{"compound": "C₉H₁₇B₁₀NO", "space_group": "P1̄", "method": "r²SCAN+rVV10", "volume of the conventional unit cell (76 atoms) [Å³]": 701.5}
{"compound": "Nb₅ZnB₂", "space_group": "I4/mcm", "method": "r2SCAN", "conventional cell volume (32 atoms) [Å³]": 461.4}
{"compound": "fcc Al", "method": "EAM (force field)", "unit cell volume [Å³]": 66.44, "number of atoms in the cell": 4, "volume per atom [Å³]": 16.61}
{"compound": "Ca3NSb", "space_group": "Pm-3m", "method": "PET-MAD-S 1.6 (machine-learned potential)", "unit-cell volume [Å³]": 113.7, "number of atoms in the cell": 5}